Simulation summary

Mg₂SeTe (space group No. 160)
functional: MACE-MPA-0 (machine-learned potential)
volume: 30.6 Å3/atom

SrMnO3 (space group P63/mmc)
functional: r²SCAN
mass per unit volume: 5.17 g/cm3
energy relative to competing phases: 51 meV per atom
cohesive energy (E_coh): 5.29 eV per atom

ThCr2Si2-type SrCo₂Si₂
functional: PET-OMAD-S (machine-learned potential)
remark: without LO-TO splitting
top zone-centre optical mode: 400 cm^-1

Sr₃PF₃ (space group No. 221)
functional: r²SCAN+rVV10
mass per unit volume: 3.31 g/cm3
energy relative to competing phases: 384 meV per atom
cohesive energy (E_coh): 4.55 eV per atom

cubic indium zinc sulfide
functional: r²SCAN+rVV10
electron DOS mass: 0.16 m_e
lightest principal electron mass: 0.17 m_e
largest principal value of the conduction-band effective mass tensor: 0.17 m_e
energy separation to the next conduction band at the CBM: 0.13 eV
m*_DOS,h: 9.80 m_e
smallest principal effective mass of holes: 1.53 m_e

HoO(IO₃) (space group No. 29)
functional: r²SCAN+D4
enthalpy of formation: -1.96 eV per atom

NaCdSb3 (space group Cmc21)
functional: r²SCAN+rVV10
mass per unit volume: 5.40 g/cm3
cohesive energy (E_coh): 2.32 eV per atom
density of states at the Fermi level: 0.033 per eV per atom

OsAsP (space group No. 31)
functional: HSE06
calculated minimum direct energy gap: 1.75 eV

WMn₂FeB₄ (space group No. 6)
functional: r²SCAN
site magnetic moment (max.): 2.76 μ_B
magnetization: 1.22 T
abs((N_↑ − N_↓)/(N_↑ + N_↓)) at E_F: 20 %
energetic preference for ferromagnetism over the lowest-lying alternative ordering: 66.5 meV per magnetic atom

DyPtCuGe2 (space group P4/nmm)
functional: PBE
mass per unit volume: 10.40 g/cm3
energy relative to competing phases: -3 meV per atom
density of states at the Fermi level: 0.29 per eV per atom

LiAgCrF₆ (space group No. 149)
functional: HSE06
site magnetic moment (max.): 1.63 μ_B
magnetization: 0.00 T
energetic preference for ferromagnetism over the lowest-lying alternative ordering: -8 meV per magnetic atom

ringwoodite (magnesium orthosilicate), [001] axis strained uniaxially by +2.4%
functional: HSE06@PBE
calculated direct gap E_g,dir: 6.761 eV
measured: unstrained Mg2SiO4 (forsterite, Pnma): band gap 8.7 eV (300 K, normal-incidence specular reflectance)